Simulation summary

Within r2SCAN, Rh20Ca7B14 [Fmmm] is found to have an E_hull of 0.0 meV per atom, a cohesive energy of 5.82 eV per atom, a D(EF) of 0.20 per eV per atom, a bare linear specific-heat coefficient γb of 18.9 mJ/(mol K²) and a mass per unit volume of 7.66 g/cc.
Within r2SCAN, BaCm(PO4)2 [C2/c] is found to have an E_hull of 75 meV per atom, a cohesive energy of 5.83 eV per atom, a D(EF) of 0.44 per eV per atom, a bare linear specific-heat coefficient γb of 1.25 ×10⁻⁴ k_B/K per atom, a mass per unit volume of 6.02 g/cc and a M_tot of 6 μB per formula unit.